Computed values

| formula | symmetry | case | theory | total magnetic moment per atom [μB per atom] |
|---|---|---|---|---|
| IrO₄Ru | I4₁md | - | r2SCAN meta-GGA | 0.00 |
| La₆MoO₁₂ | R3̄ | - | HSE06 hybrid DFT | 0.00 |
| SnTi₂V | Ama2 | - | r2SCAN meta-GGA | 0.00 |
| Co₄YZn | F4̄3m | - | r2SCAN meta-GGA | 0.99 |
| Li₂O₄TiV | P2/m | - | r²SCAN+U | 0.00 |
| AgCrO₈S₂ | C2/m | - | r²SCAN+U | 0.00 |
| PtMn | P4/mmm | +1.5% biaxial strain in the (110) plane | optB88-vdW | 0.00 |
| Lu | P63/mmc | - | HSE06+D3 | 0.64 |